Simulation summary

Task: estimate the DFT (PBEsol) result for rock salt stannous telluride.
Answer: cell volume V 247.0 Å³ and number of formula units Z 4

Q: What does PET-OMat-S (machine-learned potential) give for PbSnBi2 (R3m)?
A: The unit cell volume (hexagonal axes, Z = 3) is 413.1 Å³.

Task: estimate the r2SCAN meta-GGA result for Ga₂RhV (No. 59).
Answer: volume of the conventional unit cell (Z = 2) 112.1 Å³

Q: What does N12 give for Cd₂STe₂Zn (No. 156)?
A: The unit-cell volume (6 atoms) is 175.8 Å³.